Simulation summary

RuPtP, (110) surface slab, thickness ~8 Å, Au replacing the outermost Pt atoms by vdW-DF-cx => density of electronic states g(E) within roughly 0.2 eV on either side of the Fermi level 0.575 states/eV per atom
ScMgAl (Imma) by optB88-vdW => density of electronic states g(E) within roughly 0.2 eV on either side of the Fermi level 0.990 states/eV per atom
Ga3AlPSb3 (R3m), +1% biaxial strain in the (0001) plane, other dimensions held by LDA => density of electronic states g(E) within roughly 0.2 eV on either side of the Fermi level 0.047 states/eV per atom
Ta5VMo4 (P4/mmm), (110) surface, d_slab = 9.0 Å by WC => density of electronic states g(E) within roughly 0.2 eV on either side of the Fermi level 0.941 states/eV per atom